Simulation summary

At the PBEsol level, La2Mn3CoGe4 in C222 shows an energy of formation of -0.5 eV/atom.